Computed values

compound, space group, case, method, remark, result
SnRhNiLaSb, P4/nmm, -, DFT-r2SCAN, -, DOS at the Fermi level (SOC included) 0.72 per eV per atom
C₈H₁₈N₄O₅, C2, -, r²SCAN+rVV10, -, energy separation between the two highest valence bands 0.02 eV
manganese boride MnB₄, Pnnm, at T = 600 K, DFT-r2SCAN, "metallic, and in good metals electrons carry most of the heat; by PBEsol, their part is 20 W/(m K) at 300 K; the lattice part leaves out scattering by electrons, so may be too high", κph ∥ a 22 W m-1 K-1; b-axis lattice thermal conductivity 32 W m-1 K-1; lattice thermal conductivity along the c axis 26 W m-1 K-1
ordered ZnTe₀.₁₂₅Se₀.₈₇₅, F4̄3m, "(100)-oriented surface, terminated by a half-occupied layer of Zn, with 4 Se beneath, from the bulk band edges", DFT-HSE06, -, surface ionization energy 5.8 eV
Ag-In-Ga compound Ag₆InGa₈, R3̄, -, DFT-r2SCAN, -, spectral extent of optical hyperbolicity 0.00 eV; ⟨ε2^inter⟩ (800–2500 nm) 78
MnHC₂O₃, P2₁/c, -, DFT-r2SCAN, -, hull distance 245 meV/atom; crystal binding energy relative to isolated atoms 5.25 eV per atom; D_calc 2.91 g/cc
CeCr(PO4)2, P-3, -, DFT-HSE06, -, computed lowest direct bandgap 4.78 eV
C16H15FN2Pd, C2/c, -, DFT-HSE06, -, computed lowest direct bandgap 3.83 eV; computed fundamental gap including spin–orbit effects 3.78 eV